DFT results

compound  space group  case  theory  result
orthorhombic W$_{2}$C(010) deposited on rhombohedral Bi(0001)  -  -  r2SCAN+rVV10  work of separation W$_{sep}$ 1.97 J m-2; closest atomic contact across the interface 2.53 angstrom; contact potential difference 0.678 eV
Ni$_{2}$Pd$_{5}$Au$_{2}$  #2  -  DFT-r2SCAN  Ni-site V$_{zz}$ -1.43 ×10²¹ V/m²; Ni quadrupolar coupling constant C$_{Q}$ (absolute value) 5.60 MHz; highest ν$_{NQR}$(Ni) 3.11 MHz
Gd$_{3}$ReO$_{8}$  #14  -  DFT-HSE06  computed band gap 3.03 eV
Ag$_{2}$ZnSnS$_{3}$Te  #8  Cm-ordered, unlike-pair fraction 50%  DFT-PBEsol  average volume per atom 24.2 Å3/atom